Simulation summary

Compound; Space group; Theory; Result
ZrSnMgSrO6; I-4; rigid-ion Morse (force field); "volume of the conventional unit cell 258.1 Å³; number of formula units Z 2"
Nb2Ti; P63/mmc; PBEsol; volume of the conventional unit cell (Z = 2) 103.8 Å³
NbMgCaN3; C2; r2SCAN; "volume of the conventional unit cell (24 atoms) 336.2 Å³; volume per atom 14.01 Å³"
CoO2; Pnnm; r2SCAN; "volume of the conventional unit cell 50.64 Å³; number of atoms in the cell 6"